First-principles data

Task: estimate the rev-vdW-DF2 result for InAsTe3 [Cmc21, no. 36].
Answer: enthalpy of formation -0.13 eV/atom

Q: What does r2SCAN+rVV10 give for Ba7As4O [C2/m, no. 12]?
A: The distance to the convex hull is 72 meV/atom, the cohesive energy (E_coh) is 4.10 eV/atom and the density ρ is 4.90 g/cc.

Q: What does r2SCAN give for NbNiAl [Imma]?
A: The theoretical E_gap is 0.00 eV.

Task: estimate the vdW-DF3-opt2 result for HfNbO4 [I-4m2, no. 119] (remark: without LO-TO splitting).
Answer: highest-frequency Γ mode without LO–TO splitting 609 cm^-1

Task: estimate the r2SCAN+U result for Sc2CrF8 [C2/m, no. 12].
Answer: conduction-band effective mass along b 1.9 m_e, electron effective mass m_e* at 26° to [101] 1.9 m_e and electron effective mass m_e* at 2° to [10−1] 12 m_e

Q: What does HSE06 give for K2YBiS4 [P2/m, no. 10]?
A: The volume is 26.6 Å³ per atom.

Q: What does r2SCAN with HSE06 band edges give for Dy_Ba in Dion–Jacobson CsBa2Ta3O10 (remark: 4f levels left out)?
A: The E(+/0) - E_VBM is 3.37 eV and the E_CBM - E(+/0) is 0.01 eV.

Task: estimate the r2SCAN result for Sc2ZnP [Amm2, no. 38].
Answer: absorptive part of the interband relative permittivity at 0.5 eV 55, absorptive part of the interband relative permittivity at 0.75 eV 30, absorptive part of the interband relative permittivity at 1 eV 16, absorptive part of the interband relative permittivity at 1.25 eV 13, absorptive part of the interband relative permittivity at 1.5 eV 11 and absorptive part of the interband relative permittivity at 2 eV 8.5

Task: estimate the r2SCAN+U result for MnInMoF6 [P-31c] (at 300 K).
Answer: frequency at 50% cumulative lattice thermal conductivity 40 cm^-1 and frequency at 90% cumulative lattice thermal conductivity 218 cm^-1

Q: What does r2SCAN give for amorphous Si15Ge12Se73 (remark: a learned potential made the glass)?
A: The zero-frequency dielectric constant is 6.869.

Q: What does mBEEF give for Pb3SSeTe [P21/m, no. 11]?
A: The theoretical E_gap is 1.13 eV.

Task: estimate the r2SCAN shifted to the HSE06 gap result for Sr2EuCu2NbO8 [I4/mcm].
Answer: n_∞ 2.33, ion-clamped dielectric constant 5.43, optical constant n at 589 nm 2.55, birefringence in the long-wavelength limit 0.335, birefringence at 589 nm 0.518 and E_onset (direct absorption, α = 1/μm) 2.65 eV